Computed values

CrSiSe2F (P4/mmm) / DFT-r2SCAN / number of electrons in occupied 3d states per Cr atom: 4.7 / DOS-weighted average of E − EF over occupied Cr 3d states: -1.45 eV / number of electrons in occupied 3p states per Si atom: 1.3 / DOS-weighted average of E − EF over occupied Si 3p states: -6.09 eV / number of electrons in occupied 4p states per Se atom: 4.6 / DOS-weighted average of E − EF over occupied Se 4p states: -3.53 eV